Compound & Symmetry & Theory & Surface V_O formation energy [eV] \\
\hline
Sc2W3O12 & Pbcn & r2SCAN meta-GGA & 4.64 \\